Ta in Pm-3n / r2SCAN+rVV10 / unit cell volume (8 atoms): 146.7 Å³